crystal & space group & system & theory & remark & result & measured \\
\hline
amorphous Al36Ge30Zr19La15 oxide & - & - & r²SCAN+rVV10 & a learned potential made the glass & specific mass 4.61 g/cm³ & - \\
Rh5CuZn2B2 & P4/mbm & - & r²SCAN & - & calculated band gap Eg 0.00 eV & - \\
Zr2GaGe3 & Amm2 & - & r²SCAN & - & energy below which phonons contribute half of the electrical resistivity at 77 K 18 meV & - \\
Ge7Si6C3 & R3m & - & MACE-MPA-0 (machine-learned potential) & - & bulk modulus B 90 GPa & - \\
Ca3N2 & P-3m1 & +1.2% biaxial strain parallel to (10-10) & r²SCAN & - & average volume per atom 17.3 Å3/atom & - \\
Hf2ZrPtAu2Al3 & Amm2 & - & r²SCAN & - & ε1 at 633 nm 6.8; imaginary part of the dielectric function at 633 nm 21 & - \\
InAlGa2TeSe3 & Cm & +0.8% biaxial strain parallel to (100) & PET-MAD-S 1.6+D3(BJ) (machine-learned potential) & - & minimum optical phonon frequency ω_min at the Γ point (imaginary modes negative) 48.85 1/cm & - \\
Sc3Mg4Al(001) & Immm & terminated by Mg over Sc & r²SCAN & - & vacuum work function 3.94 eV & - \\
Mg2Ag5Sn & I4/mmm & - & r²SCAN & - & spectral extent of optical hyperbolicity 0.00 eV; ⟨ε2^inter⟩ (800–2500 nm) 53 & - \\
TiIrPdGa & I-4m2 & Mössbauer signal from 193Ir nuclei & r²SCAN & - & Ir IS vs. Ir metal 0.16 mm/s & - \\
Li2AuSb & F-43m & 197Au Mössbauer spectrum & r²SCAN & - & QS(Au) 0.00 mm/s & - \\
BaSn2P2 & P4_2mc & - & r²SCAN+rVV10 & - & mean Bader effective charge QB of Ba 1.44 e; mean Bader effective charge QB of Sn 0.43 e; mean Bader effective charge QB of P -1.15 e & - \\
NaCeIn2Cl6 & C2/m & - & r²SCAN+U & - & magnetic moment at the Ce site 0.99 μ_B & - \\
Cu2CdGeSe2S2 & C2 & Mg on Cu's site, in the growth that favours it most & r²SCAN with HSE06 band edges & - & formation energy for EF in the middle of the band gap 0.57 eV & - \\
TaNb3As4O4 & Cm & - & MACE-MPA-0 (machine-learned potential) & - & minimum optical phonon frequency ω_min at the Γ point (imaginary modes negative) 29.59 1/cm & - \\
gittinsite (CaZrSi2O7) & - & - & G0W0+BSE & - & electron–hole binding energy of the lowest direct excitonic state 1.371 eV; lowest optically allowed excitonic transition energy 6.727 eV; BSE refractive index at 589 nm 1.776 & refractive index = 1.736 (gittinsite, at 589 nm) \\
CuTe3 & R-3m & - & r²SCAN+rVV10 & - & mean Bader effective charge QB of Cu 0.17 e; mean Bader effective charge QB of Te -0.06 e & - \\
Ca7MgZn2 & I4/mmm & - & r²SCAN & - & net spin moment 0.26 μ_B/atom & - \\
Y2Ga2Se & R-3m & - & PET-MAD-S 1.6 (machine-learned potential) & - & heat of formation -1.34 eV atom⁻¹ & - \\
WNiCu2 & P4mm & - & HSE & - & calculated band gap Eg 0.00 eV & - \\
CaPS4 & P-1 & - & r²SCAN+rVV10 & - & hull distance 85 meV/atom; E_coh per atom 3.98 eV atom⁻¹; volumetric mass density 2.21 g/cm³ & - \\
Y12Co6Pd & Im-3 & - & r²SCAN & - & elastic stiffness constant C11 69.9 GPa; elastic stiffness constant C12 43.4 GPa; elastic stiffness constant C44 25.8 GPa & - \\
SbN & P3m1 & - & r²SCAN+rVV10 & - & calculated minimum direct band gap 1.79 eV & - \\
AgBiSn2S4 & P2/m & - & HSE & - & calculated band gap Eg 0.00 eV & - \\